Simulation summary

VNiB2 [Pnma]
functional: DFT-r2SCAN
V 3d projected DOS at the Fermi level (states/eV per V atom): 0.85
Ni 3d projected DOS at the Fermi level (states/eV per Ni atom): 0.47
B 2p projected DOS at the Fermi level (states/eV per B atom): 0.080

Pd1 Y2 Zn5 [#63]
functional: DFT-r2SCAN
Y 4d projected DOS at the Fermi level (states/eV per Y atom): 0.85
Pd 4d projected DOS at the Fermi level (states/eV per Pd atom): 0.14
Zn 3d projected DOS at the Fermi level (states/eV per Zn atom): 0.008

Al1 Ir1 Ti1 [#194]
functional: DFT-r2SCAN
Ti 3d projected DOS at the Fermi level (states/eV per Ti atom): 0.69
Ir 5d projected DOS at the Fermi level (states/eV per Ir atom): 0.35
Al 3p projected DOS at the Fermi level (states/eV per Al atom): 0.20

Ca2 Cu2 Ge2 Sr1 [#166]
functional: DFT-r2SCAN
Sr 4d projected DOS at the Fermi level (states/eV per Sr atom): 0.29
Ca 3d projected DOS at the Fermi level (states/eV per Ca atom): 0.45
Cu 3d projected DOS at the Fermi level (states/eV per Cu atom): 0.085
Ge 4s projected DOS at the Fermi level (states/eV per Ge atom): 0.005
Ge 4p projected DOS at the Fermi level (states/eV per Ge atom): 0.24

Cu1 Nb1 Pt1 Ru1 [#47]
functional: DFT-r2SCAN
Nb 4d projected DOS at the Fermi level (states/eV per Nb atom): 0.42
Ru 4d projected DOS at the Fermi level (states/eV per Ru atom): 0.16
Pt 5d projected DOS at the Fermi level (states/eV per Pt atom): 0.10
Cu 3d projected DOS at the Fermi level (states/eV per Cu atom): 0.061

Al1 Pa1 Tc2 [#123]
functional: DFT-r2SCAN
Pa 6d projected DOS at the Fermi level (states/eV per Pa atom): 0.26
Pa 5f projected DOS at the Fermi level (states/eV per Pa atom): 0.42
Tc 4d projected DOS at the Fermi level (states/eV per Tc atom): 1.04
Al 3p projected DOS at the Fermi level (states/eV per Al atom): 0.22

Ca6 N1 Pt2 [#14]
functional: DFT-r2SCAN
Ca 3d projected DOS at the Fermi level (states/eV per Ca atom): 0.32
Pt 5d projected DOS at the Fermi level (states/eV per Pt atom): 0.075
N 2p projected DOS at the Fermi level (states/eV per N atom): 0.23

Mo1 Ta6 [#139]
functional: DFT-r2SCAN
Ta 5d projected DOS at the Fermi level (states/eV per Ta atom): 0.95
Mo 4d projected DOS at the Fermi level (states/eV per Mo atom): 0.91

ordered Au2In0.5Ga0.5Bi [#10]
functional: DFT-r2SCAN
Au 5d projected DOS at the Fermi level (states/eV per Au atom): 0.092
In 5s projected DOS at the Fermi level (states/eV per In atom): 0.14
In 5p projected DOS at the Fermi level (states/eV per In atom): 0.38
Ga 4s projected DOS at the Fermi level (states/eV per Ga atom): 0.097
Ga 4p projected DOS at the Fermi level (states/eV per Ga atom): 0.47
Bi 6s projected DOS at the Fermi level (states/eV per Bi atom): 0.029

Mn1 Ta2 W1 [#225]
functional: DFT-r2SCAN
Ta 5d projected DOS at the Fermi level (states/eV per Ta atom): 0.27
W 5d projected DOS at the Fermi level (states/eV per W atom): 0.38
Mn 3d projected DOS at the Fermi level (states/eV per Mn atom): 0.71

As4 Pd3 Sr2 Zn1 [#115]
functional: DFT-r2SCAN
Sr 4d projected DOS at the Fermi level (states/eV per Sr atom): 0.15
Pd 4d projected DOS at the Fermi level (states/eV per Pd atom): 0.26
Zn 3d projected DOS at the Fermi level (states/eV per Zn atom): 0.009
As 4s projected DOS at the Fermi level (states/eV per As atom): 0.026
As 4p projected DOS at the Fermi level (states/eV per As atom): 0.33

ordered Y3CTe0.5Se1.5 [#12]
functional: DFT-r2SCAN
Y 4d projected DOS at the Fermi level (states/eV per Y atom): 0.63
C 2p projected DOS at the Fermi level (states/eV per C atom): 0.062
Te 5s projected DOS at the Fermi level (states/eV per Te atom): 0.006
Te 5p projected DOS at the Fermi level (states/eV per Te atom): 0.083
Se 4p projected DOS at the Fermi level (states/eV per Se atom): 0.055

Ni2 Sn1 U2 [#127]
functional: DFT-r2SCAN
U 6d projected DOS at the Fermi level (states/eV per U atom): 0.46
U 5f projected DOS at the Fermi level (states/eV per U atom): 1.09
Ni 3d projected DOS at the Fermi level (states/eV per Ni atom): 0.22
Sn 5s projected DOS at the Fermi level (states/eV per Sn atom): 0.013
Sn 5p projected DOS at the Fermi level (states/eV per Sn atom): 0.17

Ga1 Zn1 Zr4 [#97]
functional: DFT-r2SCAN
Zr 4d projected DOS at the Fermi level (states/eV per Zr atom): 0.78
Zn 3d projected DOS at the Fermi level (states/eV per Zn atom): 0.016
Ga 4s projected DOS at the Fermi level (states/eV per Ga atom): 0.026
Ga 4p projected DOS at the Fermi level (states/eV per Ga atom): 0.26

Bi1 Ca3 Pd12 [#123]
functional: DFT-r2SCAN
Ca 3d projected DOS at the Fermi level (states/eV per Ca atom): 0.13
Pd 4d projected DOS at the Fermi level (states/eV per Pd atom): 0.60
Bi 6s projected DOS at the Fermi level (states/eV per Bi atom): 0.026
Bi 6p projected DOS at the Fermi level (states/eV per Bi atom): 0.36

Ba2 Bi4 Sn1 [#139]
functional: r2SCAN+rVV10
Ba 5d projected DOS at the Fermi level (states/eV per Ba atom): 0.28
Sn 5s projected DOS at the Fermi level (states/eV per Sn atom): 0.046
Sn 5p projected DOS at the Fermi level (states/eV per Sn atom): 0.74
Bi 6s projected DOS at the Fermi level (states/eV per Bi atom): 0.035
Bi 6p projected DOS at the Fermi level (states/eV per Bi atom): 0.48